DFT results

Compound  Symmetry  Theory  Result
orthorhombic Ir5Lu2B4  Fmmm  DFT (r2SCAN)  E_f -0.8 eV atom⁻¹
C2F4  P21/c  rev-vdW-DF2  volume per atom 13 A^3/atom
hexagonal Sn2Rh3Ac  P6/mmm  DFT (r2SCAN)  D(E_F) 0.34 per eV per atom
triclinic C12H14N10O  P-1  r²SCAN+rVV10  E_hull 96 meV atom⁻¹; atomization energy per atom 4.93 eV atom⁻¹; mass per unit volume 1.53 g cm⁻³